{"formula": "rhombohedral IrF3(10-11)/B1 KI(100) interface", "xc": "r2SCAN+rVV10 with HSE06 band edges", "valence-band offset (IrF3 minus KI) [eV]": -0.569, "conduction-band offset (IrF3 minus KI) [eV]": -2.05}
{"formula": "Sc8SiAs3Te4", "sg": "No. 166", "xc": "r2SCAN", "dip position in the reflection spectrum [nm]": 480, "minimum reflectance of the dip [%]": 34}
{"formula": "D023 HfAl3", "sg": "No. 139", "xc": "r2SCAN with spin–orbit coupling", "remark": "The undoped crystal's own electrons and holes change the coefficient by 10 μV/K or more up to 10²¹ per cm³ at 300 K, up to 10²¹ at 600 K and up to 10²¹ at 900 K, and the second set's often at heavier doping and lower temperature too. Those values, of which some even have their sign reversed, hang on the overlap, and on giving electrons and holes the same relaxation time", "Seebeck coefficient S_c of the undoped material at 300 K [uV/K]": -5, "Seebeck coefficient S_c of the undoped material at 600 K [uV/K]": -9, "Seebeck coefficient S_c of the undoped material at 900 K [uV/K]": -12}
{"formula": "In2Te5", "sg": "No. 87", "case": "temperature: 600 K", "xc": "r2SCAN+rVV10", "ω at 50% κ_ph accumulation (100 nm grains) [cm⁻¹]": 31, "ω at 90% κ_ph accumulation (100 nm grains) [cm⁻¹]": 70}
{"formula": "Rh(111) on top of rutile-type TiO2(101)", "xc": "r2SCAN+rVV10 with HSE06 band edges", "n-type SBH [eV]": 0.96, "expt.": "Rh on TiO2 (rutile): Schottky barrier for electrons = 0 eV (n-type, in hydrogen atmosphere)"}
{"formula": "AFI-type SiO2", "xc": "r2SCAN shifted to the HSE06 gap", "zero-frequency electronic refractive index": 1.36, "electronic contribution to the dielectric constant": 1.84, "real part of the complex refractive index at 589 nm": 1.36, "long-wavelength Δn": 0.001, "Δn(589 nm)": 0.001, "reciprocal dispersive power": 87, "expt.": "SiO2 (phase not stated): electronic permittivity = 2.3 (from n squared); SiO2 (quartz, P3121): refractive index = 1.54 (rounded), size of the birefringence = 0.009 (approximate value)"}
{"formula": "In2(N2H6)F8·2H2O", "sg": "P-1", "xc": "r2SCAN+rVV10", "rms vibrational amplitude of N in the a direction at 298 K [Å]": 0.124, "b-axis RMS displacement of N at 298 K [Å]": 0.114, "r.m.s. amplitude of thermal vibration of N along the c-axis at T = 298 K [Å]": 0.120, "rms vibrational amplitude of H in the a direction at 298 K [Å]": 0.167, "b-axis RMS displacement of H at 298 K [Å]": 0.169, "r.m.s. amplitude of thermal vibration of H along the c-axis at T = 298 K [Å]": 0.184}
{"formula": "Ruddlesden-Popper Sr2MnO4", "case": "ε_biax = +2.4% in the (100) plane, all other strains zero", "xc": "SevenNet-l3i5 (machine-learned potential)", "remark": "not the ground state", "lowest zone-centre optic mode frequency (negative when imaginary) [cm⁻¹]": 98.82}
{"formula": "AuAg", "sg": "No. 166", "xc": "PBEsol", "electrical resistivity at 300 K [μΩ-cm]": 2.3}
{"formula": "La2Ni4AgSn3", "sg": "P-4m2", "xc": "r2SCAN", "reflectivity at 450 nm [%]": 43, "reflectivity at 550 nm [%]": 46, "reflectivity at 633 nm [%]": 53, "reflectivity at 650 nm [%]": 54}
{"formula": "GeSi5C5Sn", "sg": "P3m1", "xc": "PET-MAD-S 1.6 (machine-learned potential)", "bulk modulus K [GPa]": 169}
{"formula": "HoNi10Si2", "sg": "P4/nmm", "xc": "r2SCAN", "average QTAIM atomic volume of Ho [Å3]": 13.9, "average QTAIM atomic volume of Ni [Å3]": 11.6, "average QTAIM atomic volume of Si [Å3]": 10.9}
{"formula": "Heusler MgNi2In", "sg": "Fm-3m", "case": "neutral Mg vacancy, Mg-rich", "xc": "r2SCAN", "remark": "ends as Ni on Mg's site beside a vacancy of Ni", "unrelaxed defect formation energy [eV]": 2.30, "change in total magnetic moment [μ_B]": 0.0}
{"formula": "Ir2Al9", "sg": "No. 14", "xc": "r2SCAN", "(ρλ)_max (worst transport axis) [×10⁻¹⁶ Ω m²]": 41.7}
{"formula": "TiNiZn", "sg": "No. 63", "xc": "r2SCAN", "bare conduction-electron plasma energy E_p [eV]": 2.99, "minimum Drude plasma frequency over polarization directions [eV]": 2.82, "energy of the lowest plasmon mode [eV]": 14.83, "LSPR quality factor −ε′/ε″ (λ = 633 nm)": 0.02, "solar absorptance of an opaque sample [%]": 42, "visible light transmittance of a 10 nm film [%]": 21}
{"formula": "Zn2Mn3O8", "sg": "No. 31", "xc": "r2SCAN+U", "formation energy [eV atom⁻¹]": -1.84}
{"formula": "Zr3NiAs2", "sg": "Pnma", "xc": "r2SCAN", "n(As 4p) per atom summed over filled states": 3.8, "centre of gravity of the occupied As 4p states with respect to the Fermi energy [eV]": -4.36}
{"formula": "Sr3CoC3N3", "sg": "No. 176", "case": "(0001) facet, 5.3 Å thick film", "xc": "PBEsol", "surface formation energy [J m⁻²]": 0.63}
{"formula": "Zr3InN", "sg": "Cmcm", "xc": "r2SCAN", "temperature coefficient of resistivity at 300 K [% per K]": 0.38, "ρ(77 K) [μΩ-cm]": 4.7, "ρ_wire (8 nm, 300 K, best of three axes) [μΩ-cm]": 24, "current-weighted electron mean free path at 300 K [nm]": 5.5, "τ_Drude (300 K) [fs]": 12, "κ_e (Wiedemann–Franz, 300 K) [W/(m K)]": 22}
{"formula": "AgAlTeSe", "sg": "No. 6", "xc": "HSE06", "remark": "doubtful", "calculated VBM–CBM gap [eV]": 0.33}
{"formula": "Sr6Pd2Cu", "sg": "C2/m", "xc": "r2SCAN+rVV10", "real dielectric function ε_1(633 nm)": -7.1, "imaginary part of the dielectric function at 633 nm": 6.7}
{"formula": "K2MoO4", "sg": "No. 12", "xc": "r2SCAN", "average QTAIM atomic volume of K [Å3]": 19.7, "average QTAIM atomic volume of Mo [Å3]": 11.5, "average QTAIM atomic volume of O [Å3]": 18.8}
{"formula": "Bi3SbO7", "sg": "No. 2", "case": "Vac_Sb defect, 1b site (0, 0, 0.5), under growth conditions most favorable to the defect", "xc": "r2SCAN with HSE06 band edges", "charge-state +3 formation energy (E_F at the VB maximum) [eV]": 4.05, "charge-state +2 formation energy (E_F at the VB maximum) [eV]": 4.74, "charge-state -1 formation energy (E_F at the VB maximum) [eV]": 7.29, "charge-state -5 formation energy (E_F at the VB maximum) [eV]": 11.82}
{"formula": "As2P", "sg": "C2/m", "xc": "r2SCAN+rVV10", "n(As 4s) per atom summed over filled states": 1.8, "occupied As 4s band centre relative to the VBM [eV]": -10.32, "n(As 4p) per atom summed over filled states": 3.2, "occupied As 4p band centre relative to the VBM [eV]": -3.41, "n(P 3p) per atom summed over filled states": 3.3, "occupied P 3p band centre relative to the VBM [eV]": -3.48}